Calculated properties

Task: estimate the r2SCAN result for Cr2C (space group R-3m).
Answer: energy above hull 71 meV/atom, cohesive energy 4.80 eV/atom and density 5.87 g/cm³

Task: estimate the r2SCAN result for orthorhombic BaMgO8V2Zn (space group Iba2).
Answer: energy above hull 0.0 meV/atom, cohesive energy 5.60 eV/atom and density 4.65 g/cm³

Q: What does r²SCAN+U give for monoclinic Ca2NiO6Rh (space group C2/m)?
A: The energy above hull is 47 meV/atom and the density is 4.99 g/cm³.

Q: What does r²SCAN+rVV10 give for rhombohedral Ho3K3S8Zr (space group R-3m) (remark: 4f levels left out)?
A: The energy above hull is 0.0 meV/atom and the density is 4.06 g/cm³.